{"compound": "tetragonal La4Ge2As", "space_group": "I-42d", "method": "r²SCAN", "heat of formation [eV per atom]": -1.2}
{"compound": "trigonal ordered Mg0.5Zn0.5S", "space_group": "P3m1", "system": "evaluated at temperature T = 600 K", "method": "r²SCAN", "grain-interior phonon thermal conductivity parallel to a at 100 nm grain size [W m-1 K-1]": 5.2, "b-axis lattice thermal conductivity of a single 100 nm grain [W m-1 K-1]": 5.2, "κ_L ∥ c (within one 100 nm grain) [W m-1 K-1]": 3.6}
{"compound": "orthorhombic ordered Fe5Al0.5Ga2.5", "space_group": "Immm", "method": "PBEsol+DMFT", "calculated bandgap energy [eV]": 0.0}
{"compound": "Mn5FeGe3", "space_group": "P63/mcm", "method": "r²SCAN", "modulus of elasticity in shear [GPa]": 46, "elastic modulus [GPa]": 119}